{"formula": "CsHSe", "sg": "P21/m", "xc": "HSE06 hybrid DFT", "average Cs-site bond length (10 nearest neighbors) [Å]": 3.688}